First-principles data

DFT-HSE06 gives As incorporated on the O site in non-crystalline LaAlO (atomic ratio La:Al:O = 20:20:60) (remark: this method failed its lab check; a learned potential made the glass) a std. dev. of the +1/0 charge transition level (above VBM, over sites) of 0.27 eV, a std. dev. of the 0/-1 charge transition level (above VBM, over sites) of 0.25 eV and a std. dev. of the +1/-1 charge transition level (above VBM, over sites) of 0.23 eV.
DFT-HSE06 gives Pd incorporated on the In site in non-crystalline InO (atomic ratio In:O = 40:60) (remark: this method failed its lab check; a learned potential made the glass) a std. dev. of the +1/0 charge transition level (above VBM, over sites) of 0.29 eV and a std. dev. of the 0/-1 charge transition level (above VBM, over sites) of 0.22 eV.
DFT-HSE06 predicts that H incorporated on the O site in non-crystalline GeO (atomic ratio Ge:O = 33.3:66.7) (remark: this method failed its lab check; a learned potential made the glass) has a std. dev. of the +1/0 charge transition level (above VBM, over sites) of 0.55 eV, a std. dev. of the 0/-1 charge transition level (above VBM, over sites) of 0.15 eV and a std. dev. of the +1/-1 charge transition level (above VBM, over sites) of 0.27 eV.
DFT-HSE06 predicts that Cl incorporated on the O site in non-crystalline HfSiO (atomic ratio Hf:Si:O = 16.7:16.7:66.7) (remark: this method failed its lab check; a learned potential made the glass; the carrier often lies away from the defect) has a std. dev. of the 0/-1 charge transition level (above VBM, over sites) of 0.60 eV and a std. dev. of the +1/-1 charge transition level (above VBM, over sites) of 0.40 eV.